Simulation summary

trigonal intermetallic Ti₃FeCo₂ (P3̄m1) was studied in r²SCAN, where its ΔE_hull equals 0.0 meV atom⁻¹, its energy of cohesion equals 5.05 eV per atom, its density of states at the Fermi energy equals 0.48 per eV per atom, its unrenormalised electronic heat capacity coefficient equals 6.78 mJ/(mol K²) and its ρ equals 6.62 g/cm^3.